Simulation summary

Compound & Space group & Theory & Remark & Result \\
\hline
HfZr4AlN6 & Pm & GGA-PBEsol & - & unit cell volume (12 atoms) 134.9 Å³ \\
K$_{2}$Cu$_{3}$(SeO$_{3}$)$_{4}$ & P$\bar{1}$ & r2SCAN+U & - & unit-cell volume 308.7 Å³; number of formula units Z 1 \\
GeSiSe$_{3}$ & P2$_{1}$/c & r2SCAN+D4 & - & conventional cell volume (Z = 4) 516.8 Å³; volume per atom 25.84 Å³ \\
In$_{3}$TaS$_{4}$ & I$\bar{4}$3m & r²SCAN & - & cell volume V (Z = 2) 446.1 Å³; volume per atom 27.88 Å³ \\
hexagonal close-packed Ni & - & EAM (force field) & - & unit cell volume 21.84 Å³; number of atoms in the cell 2 \\
Ba$_{5}$O$_{4}$Te & Cmcm & r²SCAN & - & unit cell volume (40 atoms) 1064 Å³; volume per atom 26.60 Å³ \\
rutile PbO$_{2}$ & - & GGA-PBEsol & - & unit cell volume 85.36 Å³; number of formula units Z 2 \\
Be$_{3}$CdO$_{4}$ & Pm & GGA-PBEsol & - & unit-cell volume (8 atoms) 75.76 Å³ \\
Ge & P4$_{3}$2$_{1}$2 & Tersoff (force field) & - & cell volume V (12 atoms) 261.4 Å³ \\
Cu$_{3}$Tc$_{4}$O$_{12}$ & Im$\bar{3}$ & r²SCAN & - & cell volume (Z = 2) 403.2 Å³ \\
pseudocubic Si3P4 & P-43m & r²SCAN & - & unit cell volume 131.0 Å³; number of formula units Z 1 \\
Sr$_{4}$ZrTiMn$_{2}$O$_{12}$ & I4/mmm & PET-OMat-S (machine-learned potential) & not the ground state & unit-cell volume 502.7 Å³; number of formula units Z 2 \\
RbCuAlF$_{6}$ & P312 & MS-B86bl & - & conventional cell volume (Z = 1) 149.4 Å³; volume per atom 16.59 Å³ \\
PdNi$_{2}$ZnCd$_{2}$ & I4mm & GGA-PBEsol & - & volume of the conventional unit cell 340.1 Å³; number of formula units Z 4 \\
PbSbO$_{2}$I & P2$_{1}$/m & AM05 & - & cell volume V 239.8 Å³; number of atoms in the cell 10 \\
Ba$_{2}$GaNbO$_{6}$ & Fm$\bar{3}$m & r2SCANh & - & unit cell volume (40 atoms) 520.4 Å³ \\